First-principles data

## Ba2SnBiAs (space group P21/m)
r2SCAN+rVV10 results
onset of interband transitions: 0.38 eV
solar absorptance of an opaque sample: 63 %
visible transmittance T_vis at a film thickness of 10 nm: 36 %
hyperbolic window width: 0.00 eV
average interband ε₂ between 800 and 2500 nm: 5.0

## CuAuTeSe₃ (space group P2₁/m)
DFT-r2SCAN results
onset of interband transitions: 0.67 eV
solar absorptance of an opaque sample: 54 %
visible transmittance T_vis at a film thickness of 10 nm: 30 %
hyperbolic window width: 0.00 eV
average interband ε₂ between 800 and 2500 nm: 11

## CuCoPdS₄ (space group Imma)
DFT-r2SCAN results
onset of interband transitions: 0.51 eV
solar absorptance of an opaque sample: 51 %
visible transmittance T_vis at a film thickness of 10 nm: 23 %
hyperbolic window width: 0.00 eV
average interband ε₂ between 800 and 2500 nm: 13